Calculated properties

CdPt5Sb (space group P4/mmm); optB86b-vdW; conventional cell volume: 123.2 Å³; number of formula units Z: 1
Pb2ZrSnO6 (space group R3m); MACE-MPA-0 (machine-learned potential); conventional cell volume (hexagonal axes, 30 atoms): 444.1 Å³
CaHfO2Te (space group I4mm); MACE-MPA-0+D3(BJ) (machine-learned potential); conventional cell volume (10 atoms): 165.4 Å³
CuAgCdSnSe4 (space group C2); PBEsol; conventional cell volume (Z = 2): 409.6 Å³
TiNbCu (space group P4/nmm); r2SCAN; conventional cell volume: 92.64 Å³; number of atoms in the cell: 6
Fe4CoPt3 (space group P4/mmm); EAM (force field); conventional cell volume: 98.99 Å³; number of formula units Z: 1; volume per atom: 12.37 Å³
Mn4(As3O6)(OH)5 (space group P-1); r2SCAN+U+rVV10; conventional cell volume (46 atoms): 550.2 Å³
Sc3Zn4Si2 (space group P-62m); r2SCAN+SOC; conventional cell volume (9 atoms): 147.7 Å³